Simulation summary

Li3GeSb3Te7 (space group P3m1)
functional: r²SCAN
formation energy: -0.41 eV/atom

(010) olivine-type LiMgAsO4 surface, terminated by half a plane of Li, with O beneath, from the bulk band edges
functional: HSE
surface electron affinity: 2.47 eV

cubic KCl(100) on top of tetragonal MgF2(110)
functional: r2SCAN+rVV10 with HSE06 band edges
valence offset (film less substrate): 3.41 eV
conduction offset (film less substrate): 0.369 eV

melt-quenched amorphous lanthanum zirconium oxide (Zr/(La+Zr) = 0.17)
functional: r2SCAN+rVV10
remark: a learned potential made the glass
density: 6.20 g/cm³

Hf2Ag (space group #65)
functional: GGA-PBEsol
elastic Debye temperature: 200.4 K

Pu2NCl3 (space group #72)
functional: r²SCAN
energy above hull: 1 meV/atom
cohesive energy: 4.74 eV/atom
density: 7.35 g/cm³
formation energy with spin-orbit coupling: -2.166 eV/atom

CoPd2Si6 (space group #164)
functional: TM
density of states within about 0.2 eV of the Fermi level: 0.187 states/eV per atom

Th2CdZnAs2N2 (space group #160)
functional: r2SCAN+rVV10
formation energy: -1.27 eV/atom

La2NiRhSn4 (space group #38)
functional: r²SCAN
interband ε2 (3 eV): 13
interband ε2 (5 eV): 8.9

P-3m1 Sm2O2S(01-11) on I-42d AgGaTe2(101)
functional: r2SCAN+rVV10 with HSE06 band edges
remark: 4f levels left out
valence offset (film less substrate): -1.33 eV
conduction offset (film less substrate): 1.55 eV

Cr2Ge2O7 (space group #12)
functional: r2SCAN+U
calculated least direct gap: 2.85 eV

CdI2-type CoBr2
functional: r2SCAN+U+rVV10
shear modulus: 13.4 GPa
Young's modulus: 34.3 GPa
Poisson ratio: 0.28
density: 4.90 g/cm³
hydrostatic bulk modulus: 21.7 GPa
universal anisotropy index: 2.9
experiment: density = 4.909 g/cm³ (hexagonal, 298 K), bulk modulus = 24.9 GPa